We ran r2SCAN+rVV10 on a-As<sub>40</sub>Te<sub>42</sub>Se<sub>18</sub> (remark: a learned potential made the glass; this method failed its lab check; its conductivities tend to be low) and found that its Allen-Feldman thermal conductivity at 300 K is 0.124 W/(m K) and its thermal diffusivity at 300 K is 0.0997 mm²/s.
When the HfInO<sub>6</sub>Ta (100) surface in P4<sub>2</sub>nm, No. 102 is calculated with DFT-r2SCAN, the surface energy is 1.31 J/m².
We ran DFT-PBEsol on a neutral O interstitial in Bi<sub>2</sub>MnO<sub>6</sub>Zn in R3, No. 146 (30-atom host supercell, chemical potentials taken from the elemental phases) and found that its formation energy is 1.22 eV.
We ran DFT-r2SCAN on BaO<sub>8</sub>TeTi<sub>2</sub> in C2/m, No. 12 and found that its quadrupole coupling size (Ti) is 17.0 MHz, its highest NQR line (Ti) is 3.41 MHz, its field gradient Vzz (Te) is -4.59 ×10²¹ V/m² and its field gradient's asymmetry (Te) is 0.45.
When HfMnRu<sub>2</sub> in P4/mmm, No. 123 is calculated with DFT-r2SCAN, the bulk modulus is 201 GPa.
We ran DFT-HSE06 on Ca<sub>3</sub>O<sub>6</sub>Te in R3, No. 146 and found that its calculated band gap is 5.26 eV.
We ran DFT-r2SCAN on Al<sub>10</sub>Ba<sub>3</sub>GeO<sub>20</sub> in C2/m, No. 12 (absolute temperature 600 K) and found that its lattice thermal conductivity is 3.0 W/(m K), its isotopically pure lattice thermal conductivity is 3.0 W/(m K), its lattice thermal conductivity in 100 nm grains is 2.4 W/(m K), its lattice thermal diffusivity is 0.99 mm²/s, its isochoric heat capacity is 3.01 MJ/(m³ K) and its heat capacity weighted anharmonic linewidth percent of frequency is 2.9.
We ran DFT-r2SCAN on the CaGa<sub>2</sub>O<sub>4</sub> (10-1) surface in P2<sub>1</sub>/c, No. 14 and found that its surface energy is 1.19 J/m².
When S<sub>6</sub>SnZr<sub>2</sub> in P-3m1, No. 164 is calculated with r2SCAN+rVV10, the formation energy is -1.45 eV per atom.
We ran r2SCAN+rVV10 on C<sub>7</sub>H<sub>14</sub>Ag<sub>2</sub>N<sub>4</sub>S<sub>2</sub> in P-1, No. 2 and found that its energy above hull is 166 meV/atom, its cohesive energy is 4.17 eV/atom and its density is 2.39 g/cm³.
When Sc<sub>4</sub>Y<sub>5</sub> in I4/mmm, No. 139 is calculated with DFT-r2SCAN, the shear modulus is 24.4 GPa, the Young's modulus is 61.6 GPa, the Poisson ratio is 0.26, the density is 3.88 g/cm³, the hydrostatic bulk modulus is 43.2 GPa and the universal anisotropy index is 1.3.
We ran r2SCAN+rVV10 on CsYFeS3 in P21/m and found that its energy above hull is 31 meV/atom, its cohesive energy is 4.84 eV/atom and its density is 3.74 g/cm³.
When the Cu<sub>2</sub>HgSe<sub>2</sub>SiTe<sub>2</sub> (100) surface in C2, No. 5 (terminated by half a layer of Cu, with Te beneath) is calculated with r2SCAN+rVV10, the tensile surface stress averaged over directions is 0.2 N/m.
When Ga<sub>4</sub>MnSe<sub>8</sub>Zn in C2, No. 5 is calculated with DFT-HSE06, the calculated band gap is 2.59 eV.
When BaGa<sub>2</sub>InRu in P4/mmm, No. 123 is calculated with DFT-r2SCAN, the states at the Fermi level is 0.55 per eV per atom.
When O<sub>7</sub>SeTeZn<sub>2</sub> in P2<sub>1</sub>, No. 4 is calculated with DFT-r2SCAN, the electron mass within layers is 1.5 m_e, the electron density of states mass is 1.4 m_e, the effective density of conduction states at 300 K is 4e+19 per cm³, the distance to the next conduction band is 0.55 eV, the hole mass is 9.0 m_e and the hole mass within layers is 10 m_e.
When N<sub>8</sub>Na<sub>4</sub>TiU<sub>3</sub> in C2, No. 5 is calculated with r2SCAN shifted to the HSE06 gap, the calculated onset above band gap is 0.03 eV, the onset of direct absorption at 10 per μm is 2.42 eV, the direct absorption at 589 nm is 0.00 per μm and the efficiency of an ideal solar cell 0.5 μm thick by direct absorption is 13.4 %.
When a Sc substitutional on Y in GeInS<sub>4</sub>Y in P2<sub>1</sub>, No. 4 (1 in every 4 substituted) is calculated with HISS, the calculated widest gap near the Fermi level is 2.607 eV and the calculated gap between filled and empty levels is 2.607 eV.
When AuIn<sub>3</sub>Sr<sub>4</sub> in P4/mmm, No. 123 is calculated with DFT-r2SCAN, the states at the Fermi level per eV per atom of its element (Sr 4d) is 0.45, the states at the Fermi level per eV per atom of its element (Au 5d) is 0.042, the states at the Fermi level per eV per atom of its element (In 5s) is 0.043 and the states at the Fermi level per eV per atom of its element (In 5p) is 0.61.
When W2N in P63/mmc is calculated with DFT-r2SCAN, the nearest neighbours (W–N) is 2.18 Å.
We ran r2SCAN+rVV10 with HSE06 band edges on a Cu substitutional on Mg in As<sub>4</sub>Mg<sub>5</sub>Rb<sub>2</sub> in Cmcm, No. 63 (on the 8g position, fractional coordinates 0.14, 0.37, 0.25) (remark: further charges may be stable) and found that its unpaired electrons (charge 0) is 1 and its unpaired electrons (charge -1) is 0.00.
When AgF<sub>2</sub>Ni in R-3m, No. 166 is calculated with r2SCAN+U+rVV10, the spin polarisation of current is 4 %.
When RbSbSr in Pnma, No. 62 is calculated with r2SCAN+rVV10, the mean Bader basin volume (Rb) is 32.3 Å³, the mean Bader basin volume (Sr) is 24.2 Å³ and the mean Bader basin volume (Sb) is 67.4 Å³.
When AlInP<sub>2</sub> in P-4m2, No. 115 (absolute temperature 600 K) is calculated with DFT-r2SCAN, the frequency below which heat is carried (50%) is 56 cm-1 and the frequency below which heat is carried (90%) is 156 cm-1.
We ran DFT-r2SCAN on Sc4WRu5 in P4/mmm and found that its shear modulus is 77.5 GPa, its Young's modulus is 202 GPa, its Poisson ratio is 0.30, its density is 9.02 g/cm³, its hydrostatic bulk modulus is 171 GPa and its universal anisotropy index is 0.20.
We ran r2SCAN+rVV10 on Y4PtAsTe2 in P2/m and found that its band centre from the Fermi level (filled shells, As 4p) is -2.95 eV, its electrons per atom (filled shells, Te 5s) is 1.7, its band centre from the Fermi level (filled shells, Te 5s) is -12.14 eV, its electrons per atom (filled shells, Te 5p) is 4.6 and its band centre from the Fermi level (filled shells, Te 5p) is -3.73 eV.
When the BiRu<sub>2</sub>Sc (110) surface in Fm-3m, No. 225 (d<sub>slab</sub> = 9.1 Å) is calculated with DFT (LDA) (remark: doubtful), the density of states within about 0.2 eV of the Fermi level is 0.781 states/eV per atom.
When CuO<sub>4</sub>Sr<sub>2</sub> in I4/mmm, No. 139 is calculated with DFT-r2SCAN, the states at the Fermi level is 0.18 per eV per atom.
We ran DFT-r2SCAN on FeDyB4 in Pbam, #55 (remark: 4f levels left out) and found that its calculated band gap is 0.00 eV.
We ran DFT-HSE06 on CuRbS<sub>4</sub>Sm<sub>2</sub> in Cmcm, No. 63 (remark: 4f levels left out) and found that its calculated band gap is 1.86 eV.
We ran DFT-r2SCAN on Ti4Hg2ON in P-3m1 and found that its volume is 14.2 Å³ per atom.
When NaPbO5As in C2/c, #15 is calculated with DFT-r2SCAN, the electron mass (at 5° from c) is 0.42 m_e, the electron mass (along b) is 0.48 m_e and the electron mass (at 5° from the normal to the bc plane) is 0.51 m_e.